DFT (r2SCAN) predicts that Ag3Cu2O6Pu in No. 12 has an electron density-of-states effective mass of 25 m₀, a conduction band effective density of states Nc at 300 K of 3.1e+21 per cm³, an energy separation to the next conduction band of the same spin of 0.00 eV, a hole effective mass of 4.4 m₀, a valence band DOS mass of 5.0 m₀ and a hole effective density of states (Nv) at 300 K of 2.8e+20 per cm³. r2SCAN+rVV10 gives AgSe4Sn3 in No. 65 a stiffness matrix element C11 of 87.3 GPa, a stiffness matrix element C12 of 36.6 GPa, a stiffness matrix element C13 of 60.4 GPa, a stiffness matrix element C22 of 119 GPa, a stiffness matrix element C23 of 34.2 GPa and a stiffness matrix element C33 of 93.4 GPa. DFT (r2SCAN) gives Co5Ni7 in No. 65 a stiffness matrix element C11 of 416 GPa, a stiffness matrix element C12 of 81.0 GPa, a stiffness matrix element C13 of 179 GPa, a stiffness matrix element C22 of 409 GPa, a stiffness matrix element C23 of 181 GPa and a stiffness matrix element C33 of 297 GPa. r2SCAN+rVV10 gives Ce3Cs3PuSe8 in No. 166 an E_form of -1.94 eV atom⁻¹. r2SCAN+rVV10 predicts that BrI3Tc in No. 11 has a magnitude of the Tc spin magnetic moment with spin-orbit coupling of 2.00 Bohr magnetons. r2SCAN+rVV10 with HSE06 band edges predicts that the MoTeS/WTeS vdW heterojunction (remark: this method failed a lab check: barrier for holes) has an Ev(WTeS) - Ev(MoTeS) of 0.178 eV. DFT (r2SCAN) predicts that Ag2RuZn5 in No. 139 has a reflectivity for light of wavelength 450 nm of 51 %, a reflectivity for light of wavelength 550 nm of 45 %, a reflectivity for light of wavelength 633 nm of 49 % and a reflectivity for light of wavelength 650 nm of 50 %. DFT (r2SCAN) predicts that Al2Li2N8OSr4Ta2 in No. 14 has a stiffness matrix element C46 of -1.4 GPa.